DFT results

Ba2BiFeS5 (Pnma) was studied in DFT-r2SCAN (remark: in its own antiferromagnetic order), where its net magnetic moment μ equals 0.00 Bohr magnetons per atom. ScTiZn (No. 129) was studied in r2SCAN+SOC, where its cell volume per atom equals 18.3 A^3/atom. Within DFT-HSE06, Nb3PtN (Pmmm) is found to have a computed E_gap of 0.00 eV. the cubic BaTe(100)/cubic CdTe(110) interface was studied in r2SCAN+rVV10, where its work per unit area to separate the interface into two free surfaces equals 0.291 J/m^2, its minimum interfacial distance equals 2.95 Å and its dipole potential step across the interface equals -1.09 eV.